monoclinic AsPSe₃ (C2/m); HSE06+D3; volume of the unit cell (Z = 4) 468.2 Å³
orthorhombic Cu₂ZnGeTe₄ (Fmm2); GGA-PBEsol; unit cell volume (32 atoms) 849.9 Å³
Li2FeP2Se6 (P312); GGA-PBEsol; volume of the unit cell 228.8 Å³; number of atoms in the cell 11
rock-salt CaSe (Fm-3m); GGA-PBE; cell volume V 211.5 Å³; number of formula units Z 4
tetragonal MgLa₂ (P4/mmm); GGA-PBEsol; cell volume (Z = 2) 187.9 Å³
NbIr (P2/m); SCAN; conventional cell volume (6 atoms) 93.18 Å³; volume per atom 15.53 Å³
cubic Al₄PAs₃ (P-43m); r²SCAN; cell volume 177.9 Å³; number of formula units Z 1
monoclinic PbHgSTe (Cm); r²SCAN; cell volume V (Z = 4) 474.8 Å³
monoclinic Au₅Cd (C2/m); r²SCAN; unit cell volume (12 atoms) 214.4 Å³
orthorhombic Cl (chlorine) (Cmce); optB86b-vdW; conventional cell volume (8 atoms) 201.8 Å³
Ga2AlSb3 (P3m1); MACE-MPA-0 (machine-learned potential); cell volume (6 atoms) 179.0 Å³
graphite (C) (P63/mmc); vdW-DF-cx; unit cell volume (4 atoms) 34.64 Å³
rhombohedral HfRh₃ (R-3m); HISS; volume of the conventional unit cell (hexagonal axes) 177.2 Å³; number of formula units Z 3
tetragonal TlAg₂VS₄ (I-42m); r²SCAN; cell volume (Z = 2) 375.5 Å³
triclinic ordered Hf₀.₅Ti₀.₅Se₁.₂₅S₀.₇₅ (P1); r²SCAN+rVV10; unit cell volume (12 atoms) 272.8 Å³
triclinic Rb₆SbTe₅O₁₁F₇ (P-1); r²SCAN+rVV10; cell volume V 1156 Å³; number of atoms in the cell 60